Calculated properties

the gamma-tantalum oxynitride(110) surface (O termination above N) was studied in DFT-r2SCAN, where its surface energy equals 1.07 J m-2.
Zr10RhSb5 (I422) was studied in DFT-r2SCAN, where its volume equals 21.7 Å³ per atom.
lithium manganese phosphate (Pnma) was studied in r²SCAN+U, where its Mn 3d orbital occupancy per atom equals 5.2, its Mn 3d-band center vs. VBM (occupied states) equals -2.06 eV, its P 3p orbital occupancy per atom equals 1.1, its P 3p-band center vs. VBM (occupied states) equals -6.33 eV, its O 2p orbital occupancy per atom equals 5.1 and its O 2p-band center vs. VBM (occupied states) equals -4.09 eV.
As2Te2S (R-3m) was studied in HSE06 with spin–orbit coupling, where its thermopower S (undoped, a direction, 600 K) equals -324 μV/K, its thermopower S (undoped, a direction, 900 K) equals -191 μV/K, its c-axis Seebeck coefficient α_c (undoped, T = 600 K) equals 376 μV/K and its c-axis Seebeck coefficient α_c (undoped, T = 900 K) equals 240 μV/K.